DFT (PBE) predicts that LaVRhSn4 [Pnma] has an E$_{form}$ of -0.37 eV atom⁻¹.
r2SCAN+U predicts that NiSeO4 [Cmcm] has an E$_{form}$ of -0.99 eV atom⁻¹.
DFT (PBEsol) gives BaAuAl6 [P4/mmm] an E$_{form}$ of -0.33 eV atom⁻¹.
r2SCAN+rVV10 gives Cs$_{3}$BiO$_{4}$ [Imm2, No. 44] an E$_{form}$ of -1.40 eV atom⁻¹.